{"compound": "orthorhombic Mg2MnSe3 (magnesium manganese selenide)", "space_group": "#44", "method": "PBEsol", "distance from Mn to its farthest first-shell neighbor [angstrom]": 2.518}